Computed values

With r²SCAN+rVV10, we obtain for the (100) surface of C<sub>8</sub>H<sub>6</sub>Br<sub>2</sub>Cl<sub>2</sub>CuN<sub>4</sub> (P2<sub>1</sub>/c, no. 14) (top layer Br, then Cl) a surface energy of 0.16 J/m2. With r²SCAN+rVV10, we obtain for Y6AsTe3Se2 (C2/m) a width of hyperbolic range of 0.59 eV and a mean interband ε2 from 800 to 2500 nm of 20. With DFT (PBEsol), we obtain for ZrRhCu (Cmcm, no. 63) a magnetic moment of 0.00 μB/atom. With r2SCAN meta-GGA, we obtain for CsLiSe (P4/nmm, no. 129) a magnetic moment of 0.00 μB/atom.